MnPt7 (No. 139), +1.5% uniaxial strain parallel to [001]; SOGGA11; N(E) within ~0.4 eV of E_F 1.125 states/eV per atom; highest spin moment of any atom 3.843 μB